1. rutile GeO2 (space group P42/mnm), vacancy of O next to a vacancy of O: HSE06 hybrid DFT (remark: v_O–v_O(+4) may not be converged) spin magnetic moment in the +4 charge state 0 μB
2. trigonal ordered MnI₁.₅Br₀.₅ (space group P3m1): r2SCAN+U+rVV10 θCW 7.1 K
3. rhombohedral Li₃GeS₂ (space group R3̄m): r2SCAN meta-GGA computed minimum direct energy gap 0.43 eV
4. orthorhombic Sc₆RhPd₅ (space group Cmmm): r2SCAN meta-GGA interband ε2 at 3 eV 4.7, interband ε2 at 5 eV 14